* Ta2HfC3 [Immm, no. 71]: GGA-PBEsol unit cell volume 136.3 Å³, number of formula units Z 2
* BiGaWO6 [P312]: r²SCAN unit cell volume 114.1 Å³, number of formula units Z 1
* TlTaS3 [Pnma]: r2SCAN+rVV10 unit cell volume (Z = 4) 459.8 Å³, volume per atom 22.99 Å³
* RbCdCO3H [P-6m2, no. 187]: GGA-PBEsol unit cell volume (7 atoms) 99.47 Å³, volume per atom 14.21 Å³
* antifluorite Na2O: r2SCAN+rVV10 unit cell volume 163.7 Å³, number of atoms in the cell 12
* Bi2GaSbTe6 [P1]: rVV10 unit cell volume 694.9 Å³, number of formula units Z 2
* TiMoRe2 [Fm-3m, no. 225]: PET-OMat-S (machine-learned potential) unit cell volume (Z = 4) 244.3 Å³, volume per atom 15.27 Å³
* ordered PbSnS0.5Te1.25Se0.25 [P2/m, no. 10]: GGA-PBEsol unit cell volume (16 atoms) 473.5 Å³, volume per atom 29.60 Å³
* Hf6C2B [P-31c, no. 163]: r²SCAN unit cell volume 303.2 Å³, number of atoms in the cell 18
* double perovskite Ba2MgWO6: r2SCAN+U unit cell volume (Z = 4) 534.4 Å³
* Ti3ON [R3c]: r²SCAN unit cell volume (hexagonal axes, 30 atoms) 333.3 Å³
* YHf2O5F [Pc, no. 7]: r²SCAN unit cell volume (18 atoms) 212.0 Å³
* PtSSe [P3m1, no. 156]: LDA unit cell volume (12 atoms) 216.8 Å³
* AgAl3Te5 [Cc, no. 9]: r²SCAN unit cell volume (36 atoms) 1133 Å³
* Ti3Ni2PdGe3 [Amm2, no. 38]: LDA unit cell volume 248.2 Å³, number of formula units Z 2
* Na2TaVS4 [P-6]: r²SCAN unit cell volume (24 atoms) 409.6 Å³